First-principles data

| formula | space group | method | result |
|---|---|---|---|
| Mg2GeTe4 | I-42m | r2SCAN meta-GGA | unit cell volume 493.4 Å³; number of formula units Z 2; volume per atom 35.24 Å³ |
| SnHfS$_3$O | Cm | DFT (PBE) | unit-cell volume (24 atoms) 517.1 Å³ |
| IrFe$_{14}$Mn | Cmmm | r2SCAN meta-GGA | unit cell volume (Z = 2) 390.1 Å³ |
| SiC | P63/mmc | PET-OMat-S+D3(BJ) (machine-learned potential) | unit-cell volume (Z = 2) 60.14 Å³ |
| CuCl$_2$·2H$_2$O | C2/m | r²SCAN+rVV10 | unit cell volume 213.5 Å³; number of formula units Z 2 |
| AlLiC | Pnma | r²SCAN+rVV10 | unit cell volume 119.5 Å³; number of atoms in the cell 12 |
| InZr$_3$ | P6$_3$/mmc | HSE06 hybrid DFT | cell volume V (Z = 2) 179.3 Å³ |
| CdZn$_5$SiO$_8$ | Immm | r2SCAN meta-GGA | cell volume (Z = 2) 317.7 Å³ |
| Zr$_2$Hf$_2$CN$_3$ | P3m1 | optB88-vdW | conventional cell volume 97.20 Å³; number of formula units Z 1 |
| LiNa$_5$O$_6$ | R32 | OFR2 | unit cell volume (hexagonal axes, 36 atoms) 428.1 Å³ |
| Sn$_4$Pd | Ccce | MS-PBEl | unit cell volume 477.1 Å³; number of formula units Z 4 |
| ZnTe | P$\bar{1}$ | DFT (PBEsol) | cell volume V 265.4 Å³; number of atoms in the cell 8 |